DFT results

| formula | space group | method | remark | result |
|---|---|---|---|---|
| BaO₂PdSeSr | #139 | MACE-MPA-0 (machine-learned potential) | - | conventional cell volume 487.1 Å³; number of formula units Z 4 |
| Ge2Ga2S5 | P-3m1 | rev-vdW-DF2 | - | conventional cell volume 173.5 Å³; number of formula units Z 1 |
| MoP | P-6m2 | vdW-DF-cx | - | unit cell volume (Z = 1) 28.81 Å³; volume per atom 14.40 Å³ |
| Al₃BN₆Y₂ | #8 | PBEsol | - | unit cell volume (Z = 2) 279.5 Å³ |
| Cr₂MoO₉ (chromium molybdenum oxide) | #65 | PBE | - | volume of the unit cell 328.6 Å³; number of atoms in the cell 24; volume per atom 13.69 Å³ |
| HgBiSb | Cm | r²SCAN+rVV10 | - | unit cell volume (Z = 4) 362.3 Å³; volume per atom 30.19 Å³ |
| Ti₁₁V₁₃O₅₄ (titanium vanadium oxide) | #2 | r²SCAN+U | - | unit-cell volume (Z = 1) 1437 Å³ |
| CaPdP (calcium palladium phosphide) | #194 | r²SCAN | - | volume of the unit cell (Z = 2) 119.2 Å³ |
| OSc₄Se₅ | #12 | r²SCAN+rVV10 | - | unit cell volume (Z = 2) 451.0 Å³ |
| CdPb₂SeTe₂ | #139 | PET-OMat-S (machine-learned potential) | - | unit cell volume 388.6 Å³; number of atoms in the cell 12 |
| InGaS₃ (indium gallium sulfide) | #155 | PET-MAD-S 1.6 (machine-learned potential) | - | volume of the unit cell (hexagonal axes, 30 atoms) 605.0 Å³ |
| Cu₂Au₈Al intermetallic | #12 | r²SCAN | - | volume of the conventional unit cell 356.8 Å³; number of atoms in the cell 22; volume per atom 16.22 Å³ |
| Ba₂AlTaO₆ (barium aluminum tantalum oxide) | #123 | PBE | - | unit-cell volume (Z = 1) 132.7 Å³; volume per atom 13.27 Å³ |
| Re₃S₄Te₄Zr | #160 | PBEsol | - | cell volume (hexagonal axes) 805.5 Å³; number of atoms in the cell 36 |
| NpH₂ (neptunium hydride) | #225 | r²SCAN | not the ground state; doubtful: the cells may be in different spin or electronic states, so their differences needn't come from the stated change | unit-cell volume (Z = 4) 145.1 Å³; volume per atom 12.09 Å³ |
| CdBeSiSe4 | I-4 | r²SCAN+rVV10 | - | cell volume 327.9 Å³; number of atoms in the cell 14; volume per atom 23.42 Å³ |
| Bi₂MgTe₄ (bismuth magnesium telluride) | #166 | rev-vdW-DF2 | - | volume of the unit cell (hexagonal axes) 683.3 Å³; number of atoms in the cell 21 |
| TaNbWCu intermetallic | #99 | optB88-vdW | - | unit-cell volume 64.43 Å³; number of atoms in the cell 4 |
| CdCu₂SSeSiTe₂ | #8 | PET-OMAD-S (machine-learned potential) | - | volume of the conventional unit cell 378.2 Å³; number of atoms in the cell 16 |
| SrAu₃Sn₂ intermetallic | #12 | PBEsol | - | unit cell volume 539.9 Å³; number of formula units Z 4 |
| Sb2Se3 | P-3m1 | rev-vdW-DF2 | - | unit cell volume 138.9 Å³; number of formula units Z 1; volume per atom 27.77 Å³ |
| GeSiTi | #14 | PET-MAD-S 1.6 (machine-learned potential) | - | cell volume V (12 atoms) 178.0 Å³ |
| Ac₄Ir₂Se (actinium iridium selenide) | #166 | r²SCAN+rVV10 | - | cell volume V (hexagonal axes) 701.4 Å³; number of formula units Z 3 |
| Pt2ZrTeSe5 | Cm | HSEsol | - | volume of the conventional unit cell 439.1 Å³; number of atoms in the cell 18; volume per atom 24.39 Å³ |